{"compound": "Sr3Fe2O5Cl2", "space_group": "I4/mmm", "system": "carriers: holes", "method": "HSE06 with spin-orbit coupling where it matters, averaged at 300 K, over all directions", "remark": "without spin-orbit coupling", "mean hole mass in HSE06 [mₑ]": 1.00}
{"compound": "RbAu", "space_group": "Fm-3m", "method": "HSE06 with spin-orbit coupling where it matters, averaged at 300 K", "mean hole mass in HSE06 [mₑ]": 0.77}